Simulation summary

At the r2SCAN+D3(BJ) level, Hf$_4$ZrS$_9$Te [P3m1] shows a softest optical mode frequency at q = 0 (negative if unstable) of 12.63 cm-1.
At the r²SCAN level, YMg$_4$Cu$_2$ [P4$_2$/mnm] shows a CIELAB lightness of 86, a CIELAB a* of 3, a CIELAB b* of 4 and a chroma (C*$_{ab}$) of 5.
According to r²SCAN, InMnVF$_6$ [P312] (under uniaxial strain of -1.2% in the [11-20] direction) has a mean ε$_{trans}$ of 1.098 %.
According to r²SCAN, Ce$_3$AlCrS$_7$ [P6$_3$] has a net spin moment of 0.58 μB per atom.